Calculated properties

- monoclinic Sr₄Ca₄Mn₇TiO₂₄ (Cm): r2SCAN+U V_zz at the Ti nucleus 0.85 ×10²¹ V/m², Ti-site field-gradient asymmetry parameter 0.76, magnitude of the Ti quadrupole coupling constant 5.09 MHz, highest-frequency Ti NQR line 1.02 MHz
- tetragonal MgHf₄Pd₁₅ (P4/mmm): r2SCAN lightness (L*) 82, a* value -2, b* value -3, metric chroma C*_ab 4
- hexagonal CoIrSi (P6₃/mmc), constrained to the CoNiSi lattice: PBEsol density of states within about 0.2 eV of the Fermi energy 0.531 states/eV per atom, largest on-site spin moment 0.000 μ_B
- rhombohedral MoZnO₂ (R3̄m): PBEsol enthalpy of formation -1.3 eV/atom